{"formula": "YAu7Ga5 intermetallic", "sg": "Imm2", "xc": "r²SCAN", "field gradient Vzz (Y) [×10²¹ V/m²]": 3.78, "field gradient's asymmetry (Y)": 0.30}
{"formula": "Tl3YPu2Te6 (thallium yttrium plutonium telluride)", "sg": "C2/m", "xc": "r2SCAN+rVV10", "field gradient Vzz (Y) [×10²¹ V/m²]": 0.30, "field gradient's asymmetry (Y)": 0.54}